Simulation summary

| Compound | Symmetry | Method | Result |
|---|---|---|---|
| Sn2SrCaHf4O12 | I4/mmm | LDA | unit cell volume 541.6 Å³; number of formula units Z 2; volume per atom 13.54 Å³ |
| CaO2 | C2/c, No. 15 | r2SCAN | volume of the conventional unit cell (Z = 4) 147.7 Å³ |
| V2LiNaO6 | C2/c, No. 15 | r2SCAN | cell volume V 500.0 Å³; number of atoms in the cell 40 |
| Ti4AuSiC2 | P-6m2 | HSE06 | volume of the unit cell 105.5 Å³; number of formula units Z 1 |
| GaZn2AgTe4 | I-42m, No. 121 | PBEsol | cell volume (16 atoms) 461.5 Å³; volume per atom 28.84 Å³ |
| In4SbTe3 | I4/mmm | PET-OMAD-S (machine-learned potential) | unit cell volume 456.3 Å³; number of formula units Z 2 |
| Pb2SbVO6 | Amm2 | r2SCAN | unit cell volume 352.4 Å³; number of atoms in the cell 20 |
| Ti2LaKO6 | Amm2, No. 38 | PBEsol | unit-cell volume (Z = 2) 235.3 Å³; volume per atom 11.77 Å³ |
| SnGe5N8 | R-3m | PBE | cell volume V (hexagonal axes, 42 atoms) 469.2 Å³; volume per atom 11.17 Å³ |
| AgRhSr4 | C2/c, No. 15 | PET-OMAD-S (machine-learned potential) | cell volume 811.4 Å³; number of formula units Z 4; volume per atom 33.81 Å³ |
| PdSe | P42/mbc | r²SCAN+D4 | cell volume (48 atoms) 954.2 Å³ |
| Ga4TeSe2S | P3m1, No. 156 | r²SCAN+D3(BJ) | cell volume 201.5 Å³; number of formula units Z 1; volume per atom 25.19 Å³ |